Calculated properties

pseudobrookite-type Al$_{2}$TiO$_{5}$ | SCAN+rVV10 | unit cell volume 322.3 Å³ | number of formula units Z 4
Zn$_{3}$CdSTe$_{3}$ (R3m) | HSE06 | unit cell volume (hexagonal axes) 671.3 Å³ | number of formula units Z 3